Within r2SCAN meta-GGA, ordered Sc0.4In0.2Al0.4N [C2/m] (+1% biaxial strain parallel to (001)) is found to have a lattice parameter a of 10.25 Å, a unit-cell parameter b of 3.138 Å, a c-axis lattice parameter of 7.625 Å, a ρ of 5.152 g/cm3, an average distance from each atom to its closest neighbor of 2.085 Å and a shortest N–X distance (X in the first shell) of 2.031 Å.
Cd2ZnSe2Te [P3m1] was studied in DFT (PBEsol), where its bulk modulus K equals 52 GPa.